Computed values

Compound, Space group, Method, Result
GaPt₃Si₂, P2₁/m, r2SCAN, nearest neighbours (Pt–Si) 2.39 Å; nearest neighbours (Pt–Ga) 2.51 Å
lithium pyrophosphate, C2/c, r2SCAN, nearest neighbours (P–O) 1.51 Å; nearest neighbours (Li–O) 1.86 Å
C₁₂H₁₀N₂S₂Sn, P1̄, r2SCAN+rVV10, nearest neighbours (H–C) 1.08 Å; nearest neighbours (C–C) 1.39 Å; nearest neighbours (N–S) 1.55 Å; nearest neighbours (Sn–C) 2.14 Å
Eu(H2SO4)2(HSO4)2, P-1, r2SCAN+rVV10, nearest neighbours (H–O) 0.99 Å; nearest neighbours (S–O) 1.44 Å; nearest neighbours (Eu–O) 2.46 Å